Computed values

Crystal  Space group  Method  Result
PbSe  P63/mmc  r2SCAN+rVV10  unit cell volume 116.0 Å³; number of formula units Z 2
LaIrAl2  Cmcm  r²SCAN  unit cell volume (Z = 4) 334.5 Å³